Computed values

Q: What does DFT-r2SCAN give for CaAuZn3 in No. 107?
A: The conventional cell volume (10 atoms) is 192.4 Å³.

Task: estimate the PET-OMat-S (machine-learned potential) result for Ti6GaAlC2 in No. 123.
Answer: unit-cell volume 145.1 Å³ and number of formula units Z 1

Task: estimate the rev-vdW-DF2 result for ordered W0.25Mo0.75Te1.25Se0.75 in No. 6.
Answer: cell volume V 285.4 Å³ and number of atoms in the cell 12

Task: estimate the DFT-PBEsol result for Ni4P2O9 in No. 62 (remark: doubtful).
Answer: conventional cell volume 662.3 Å³ and number of formula units Z 4